## monoclinic Cu3O4 (111) in P21/c
r²SCAN+U+rVV10 results
surface energy: 1.3 J/m2

## CuMg7O8 in P4/mmm
DFT (r2SCAN) results
Curie Weiss temperature: 329 K